Simulation summary

With r2SCAN+SOC, we obtain for zinc-blende ZnSe a undoped Seebeck coefficient (900 K) of -672 μV/K.
With HSE06+SOC, we obtain for HgGeS [Pmmn] a undoped Seebeck coefficient (a, 300 K) of -14 μV/K, a undoped Seebeck coefficient (a, 600 K) of -27 μV/K, a undoped Seebeck coefficient (a, 900 K) of -43 μV/K, a undoped Seebeck coefficient (b, 300 K) of 9 μV/K, a undoped Seebeck coefficient (b, 600 K) of 22 μV/K and a undoped Seebeck coefficient (b, 900 K) of 32 μV/K.
With r2SCAN+SOC, we obtain for orthorhombic molybdenum diphosphide [#36] (remark: The undoped crystal's own electrons and holes change the coefficient by 10 μV/K or more up to 10²¹ per cm³ at 300 K, up to 10²¹ at 600 K and up to 10²¹ at 900 K, and the second set's often at heavier doping and lower temperature too. Those values, of which some even have their sign reversed, hang on the overlap, and on giving electrons and holes the same relaxation time. r2SCAN can close a real gap. HSE06 gives these bands no gap) a undoped Seebeck coefficient (a, 300 K) of 5 μV/K, a undoped Seebeck coefficient (a, 600 K) of 7 μV/K, a undoped Seebeck coefficient (a, 900 K) of 6 μV/K, a undoped Seebeck coefficient (b, 300 K) of -14 μV/K, a undoped Seebeck coefficient (b, 600 K) of -27 μV/K and a undoped Seebeck coefficient (b, 900 K) of -38 μV/K.
With r2SCAN+SOC, we obtain for tetragonal CuInSiTe4 [#82] (remark: The undoped crystal's own electrons and holes change the coefficient by 10 μV/K or more up to 10¹⁸ per cm³ at 900 K, and the second set's often at heavier doping and lower temperature too. Those values hang on the gap, and on giving electrons and holes the same relaxation time. r2SCAN usually makes a gap too narrow. HSE06 gives these bands a gap of 1.51 eV) a undoped Seebeck coefficient (a, 600 K) of -132 μV/K, a undoped Seebeck coefficient (a, 900 K) of -182 μV/K, a undoped Seebeck coefficient (c, 600 K) of 4 μV/K and a undoped Seebeck coefficient (c, 900 K) of 51 μV/K.
Calculations on monoclinic BiSnBS4 [#4] with HSE06+SOC yield a undoped Seebeck coefficient (900 K) of 172 μV/K.
With r2SCAN+SOC, we obtain for orthorhombic RuSbP [#31] (remark: The undoped crystal's own electrons and holes change the coefficient by 10 μV/K or more up to 10¹⁸ per cm³ at 300 K, up to 10²⁰ at 600 K and up to 10²⁰ at 900 K, and the second set's often at heavier doping and lower temperature too. Those values hang on the gap, and on giving electrons and holes the same relaxation time. r2SCAN usually makes a gap too narrow. HSE06 gives these bands a gap of 0.61 eV) a undoped Seebeck coefficient (c, 300 K) of 326 μV/K, a undoped Seebeck coefficient (c, 600 K) of 196 μV/K and a undoped Seebeck coefficient (c, 900 K) of 153 μV/K.
With HSE06+SOC, we obtain for tetragonal Ba2HfTe2S2 [#139] a undoped Seebeck coefficient (300 K) of -160 μV/K, a undoped Seebeck coefficient (600 K) of -129 μV/K and a undoped Seebeck coefficient (900 K) of -115 μV/K.
Calculations on epsilon-silver vanadium oxide [#12] with r2SCAN+SOC (remark: The undoped crystal's own electrons and holes change the coefficient by 10 μV/K or more up to 10¹⁸ per cm³ at 600 K and up to 10²⁰ at 900 K, and the second set's often at heavier doping and lower temperature too. Those values, of which some even have their sign reversed, hang on the gap, and on giving electrons and holes the same relaxation time. r2SCAN usually makes a gap too narrow. HSE06 gives these bands a gap of 1.87 eV) yield a undoped Seebeck coefficient (600 K) of -312 μV/K and a undoped Seebeck coefficient (900 K) of -287 μV/K.